First-principles data

Formula & Space group & Theory & Result \\
\hline
YCo2Al3 & Imma, #74 & r2SCAN meta-GGA & resistivity–mean free path product along the worst axis 19.1 ×10⁻¹⁶ Ω m²; transport spin polarization 54 % \\
Pd4Au5Bi & C2/m, #12 & r2SCAN meta-GGA & resistivity–mean free path product along the worst axis 21.2 ×10⁻¹⁶ Ω m² \\
SrLa5Bi6 & C2/m, #12 & r²SCAN+rVV10 & resistivity–mean free path product along the worst axis 45.1 ×10⁻¹⁶ Ω m² \\
PdPt4S8 & R-3m & r2SCAN meta-GGA & resistivity–mean free path product along the worst axis 87.8 ×10⁻¹⁶ Ω m² \\